Computed values

| Formula | Functional | Remark | Insulator density [g/cm³] | Insulator's optical permittivity |
|---|---|---|---|---|
| interface between amorphous Ga2Sr2O5 and Si | DFT (r2SCAN) | a learned potential made the glass; this method failed its lab check | 4.541 | 3.152 |
| interface between amorphous Ca0.5Ti0.5O1.09N0.27 and 4H-SiC | DFT (r2SCAN) | a learned potential made the glass | 3.153 | 4.083 |
| interface between amorphous GeO2 and Si | DFT (r2SCAN) | a learned potential made the glass; this method failed its lab check | 3.559 | 2.553 |
| interface between amorphous GaO1.29N0.14 and monolayer WS2 | DFT (r2SCAN) | a learned potential made the glass; this method failed its lab check | 5.039 | 3.616 |
| interface between amorphous Zr0.8Ga0.2O1.9 and GaN | DFT (r2SCAN) | a learned potential made the glass | 5.136 | 4.244 |
| interface between amorphous Si0.8Sr0.2O1.31N0.33 and GaN | DFT (r2SCAN) | a learned potential made the glass | 2.853 | 2.577 |